Computed values

We ran DFT-PBEsol on BiMg2Ba2AsH2 (P2_1/m, #11) and found that its G_VRH is 23.26 GPa, its Young's modulus (Voigt–Reuss–Hill average) is 56.95 GPa, its max. Γ phonon freq. (computed cell) is 834.7 cm-1, its Hill-averaged Poisson ratio is 0.224, its polycrystalline P-wave velocity is 3.506 km s⁻¹ and its transverse elastic wave velocity in the polycrystal is 2.091 km s⁻¹.
We ran PET-OMat-S (machine-learned potential) on BiNbTiZr5 (Amm2, #38) (remark: doubtful: it relaxed to a cell whose proportions differ from the given one's by over 8%) and found that its G_VRH is 20.67 GPa, its Young's modulus (Voigt–Reuss–Hill average) is 57.83 GPa, its max. Γ phonon freq. (computed cell) is 215.0 cm-1, its mixing enthalpy with respect to Amm2 Ti6NbBi and Amm2 Zr6NbBi is -10.45 meV atom⁻¹, its Hill-averaged Poisson ratio is 0.399 and its polycrystalline P-wave velocity is 4.018 km s⁻¹.
When Ti2PtAl3 (P3m1) is calculated with EAM (force field) (remark: doubtful: it relaxed to a cell whose proportions differ from the given one's by over 8%), the G_VRH is 33.05 GPa, the Young's modulus (Voigt–Reuss–Hill average) is 89.13 GPa, the elastic constant C11 is 170.6 GPa, the elastic constant C12 is 88.74 GPa, the elastic constant C13 is 63.26 GPa and the elastic constant C33 is 127.9 GPa.
We ran SevenNet-l3i5 (machine-learned potential) on BaAg4As2 (R-3m, #166) and found that its G_VRH is 9.42 GPa, its Young's modulus (Voigt–Reuss–Hill average) is 26.67 GPa, its elastic constant C11 is 91.98 GPa, its elastic constant C12 is 55.52 GPa, its elastic constant C13 is 29.30 GPa and its elastic constant C33 is 74.70 GPa.
We ran rev-vdW-DF2 on BSeF (P3m1, #156) and found that its G_VRH is 26.54 GPa, its Young's modulus (Voigt–Reuss–Hill average) is 64.02 GPa, its elastic constant C11 is 160.0 GPa, its elastic constant C12 is 24.68 GPa and its elastic constant C13 is 4.49 GPa.
When SrHBr2 (Pm, #6) is calculated with PET-OMAD-S+D3(BJ) (machine-learned potential), the G_VRH is 12.39 GPa, the Young's modulus (Voigt–Reuss–Hill average) is 32.01 GPa, the max. Γ phonon freq. (computed cell) is 4095 cm-1, the Hill-averaged Poisson ratio is 0.292, the polycrystalline P-wave velocity is 3.129 km s⁻¹ and the transverse elastic wave velocity in the polycrystal is 1.697 km s⁻¹.
When Pt3Rh2 (I4/mmm, #139) is calculated with PET-MAD-S 1.6 (machine-learned potential), the G_VRH is 81.38 GPa, the Young's modulus (Voigt–Reuss–Hill average) is 218.5 GPa, the elastic constant C11 is 340.0 GPa, the elastic constant C12 is 166.5 GPa, the elastic constant C13 is 187.5 GPa and the elastic constant C33 is 316.3 GPa.
When ZrPt3S3Se5 (Pm) is calculated with rVV10, the G_VRH is 22.20 GPa, the Young's modulus (Voigt–Reuss–Hill average) is 56.60 GPa and the Hill-averaged Poisson ratio is 0.275.
When NaLaVO4 (P4/nmm) is calculated with PET-OMat-S (machine-learned potential) (remark: not the ground state), the G_VRH is 44.93 GPa, the Young's modulus (Voigt–Reuss–Hill average) is 118.4 GPa, the elastic constant C11 is 192.2 GPa, the elastic constant C12 is 46.43 GPa, the elastic constant C13 is 91.83 GPa and the elastic constant C33 is 129.2 GPa.
When GaAg2NaCl6 (R3, #146) is calculated with DFT-PBEsol, the G_VRH is 8.79 GPa, the Young's modulus (Voigt–Reuss–Hill average) is 24.30 GPa, the elastic constant C11 is 54.02 GPa, the elastic constant C12 is 35.81 GPa and the elastic constant C13 is 24.55 GPa.